Crystal & Symmetry & Functional & Result \\
\hline
ZnZr$_2$N & C2/m & HSE12s & cell volume 129.3 Å³; number of atoms in the cell 8 \\
BiMnRbCl$_6$ & P312 & DFT-PBEsol & cell volume (9 atoms) 285.5 Å³ \\
Mo$_2$C (molybdenum hemicarbide) & Pnma & GAM & cell volume (12 atoms) 146.3 Å³; volume per atom 12.19 Å³ \\
Ge$_2$BiInTe$_5$ & Cm & rev-vdW-DF2 & cell volume (18 atoms) 580.6 Å³ \\